{"formula": "KLaPuBr6", "sg": "P-31c", "xc": "r2SCAN+U", "electric field gradient V_zz at K [×10²¹ V/m²]": 0.169, "potassium electric field gradient (EFG) asymmetry parameter": 0.00, "K NQCC (absolute value) [MHz]": 0.247, "highest zero-field quadrupole resonance frequency of the K nuclei [MHz]": 0.123, "electric field gradient V_zz at La [×10²¹ V/m²]": 1.33, "lanthanum electric field gradient (EFG) asymmetry parameter": 0.00}
{"formula": "Sr3BiP", "sg": "Pnma", "xc": "r2SCAN+rVV10", "electric field gradient V_zz at Bi [×10²¹ V/m²]": -11.4, "bismuth electric field gradient (EFG) asymmetry parameter": 0.05, "Bi NQCC (absolute value) [MHz]": 116, "highest zero-field quadrupole resonance frequency of the Bi nuclei [MHz]": 19.4, "electric field gradient V_zz at P [×10²¹ V/m²]": 1.43, "phosphorus electric field gradient (EFG) asymmetry parameter": 0.95}
{"formula": "AsTeS2", "sg": "P1", "xc": "r2SCAN + spin-orbit coupling", "remark": "The undoped crystal's own electrons and holes change the coefficient by 10 μV/K or more up to 10¹⁸ per cm³ at 900 K, and the second set's often at heavier doping and lower temperature too. Those values hang on the gap, and on giving electrons and holes the same relaxation time. r2SCAN usually makes a gap too narrow. HSE06 gives these bands a gap of 1.45 eV", "intrinsic S(600 K) along the σ_max axis [uV/K]": -326, "intrinsic S(900 K) along the σ_max axis [uV/K]": -274, "Seebeck coefficient S of the undoped material at 600 K along the axis of second-highest conductivity [uV/K]": -249, "Seebeck coefficient S of the undoped material at 900 K along the axis of second-highest conductivity [uV/K]": -217}
{"formula": "LiLuCu2As2", "sg": "P-3m1", "xc": "r²SCAN", "formation energy per atom [eV atom⁻¹]": -0.76}
{"formula": "Ti3STe5", "sg": "P3m1", "case": "biaxial ε_∥ = +1%, (0001) plane", "xc": "BEEF-vdW", "DOS within ~0.2 eV of E_F [states/eV per atom]": 0.503}
{"formula": "ZrV2O4", "sg": "P4_122", "xc": "r2SCAN+U", "formation energy per atom [eV atom⁻¹]": -2.76}
{"formula": "CrPt8", "sg": "I4/mmm", "xc": "r2SCAN + spin-orbit coupling", "MAE/V [MJ/m³]": 3.49, "MCA energy [meV per magnetic atom]": 3.0, "μ₀H_a [T]": 42, "magnetic hardness parameter": 9.94, "upper limit of the energy product [kJ/m³]": 9, "spin-only saturation magnetization μ₀M_s [T]": 0.21}
{"formula": "Cu4AuGa2", "sg": "Immm", "xc": "r²SCAN", "elastic shear modulus [GPa]": 42.8, "Young's modulus (Y) [GPa]": 116, "Poisson's ratio ν": 0.35, "density [g cm⁻³]": 10.2, "bulk modulus B [GPa]": 127, "universal anisotropic index": 1.1}
{"formula": "Cs2SnS3", "sg": "C2/c", "xc": "r²SCAN", "total magnetic moment per atom [Bohr magnetons per atom]": 0.00}
{"formula": "Zr2PdAu3Al2", "sg": "P3m1", "xc": "r²SCAN", "reflectance at 450 nm [%]": 51, "reflectance at 550 nm [%]": 48, "reflectance at 633 nm [%]": 46, "reflectance at 650 nm [%]": 45}
{"formula": "BaPd4In2Sn", "sg": "R-3m", "xc": "r²SCAN", "plasma energy [eV]": 5.03, "Fermi-surface rms average of v_F [×10⁵ m/s]": 6.56, "product of resistivity and mean free path [×10⁻¹⁶ Ω m²]": 13.8, "min. plasma freq. [eV]": 3.24, "Drude plasma energy (maximum over directions) [eV]": 5.72, "ρ_0λ along the best axis [×10⁻¹⁶ Ω m²]": 10.7}
{"formula": "tetragonal BaWO4 (001)/cubic ZnGa2O4 (100)", "xc": "r2SCAN+rVV10 with HSE06 band edges", "valence band discontinuity ΔE_v (positive if higher in BaWO4) [eV]": 0.06, "conduction band discontinuity ΔE_c (positive if higher in BaWO4) [eV]": 1.85}
{"formula": "BaSrBiSbO6", "sg": "R3", "case": "electrons", "xc": "HSE06 + spin-orbit coupling", "peak relaxation-time-normalized power factor at 300 K [×10¹⁰ W/(m K² s)]": 10, "peak relaxation-time-normalized power factor at 600 K [×10¹⁰ W/(m K² s)]": 31, "peak relaxation-time-normalized power factor at 900 K [×10¹⁰ W/(m K² s)]": 52}
{"formula": "K2AgSrCl5", "sg": "Cmc2_1", "xc": "HSE06", "calculated electronic band gap [eV]": 4.55}
{"formula": "Cs6CdCl8", "sg": "Fm-3m", "xc": "r2SCAN+rVV10", "Cs 5p orbital occupancy per atom": 6.0, "DOS-weighted average of E − E_VBM over occupied Cs 5p states [eV]": -6.02, "Cd 4d orbital occupancy per atom": 10, "DOS-weighted average of E − E_VBM over occupied Cd 4d states [eV]": -5.91, "Cl 3p orbital occupancy per atom": 5.8, "DOS-weighted average of E − E_VBM over occupied Cl 3p states [eV]": -0.56}
{"formula": "Y2C2Se", "sg": "C2/c", "xc": "r²SCAN", "mean atomic volume [A^3/atom]": 18.3}